Simulation summary

1. YMnRuSi2 [I-4m2]: vdW-DF-cx computed E_gap 0.0 eV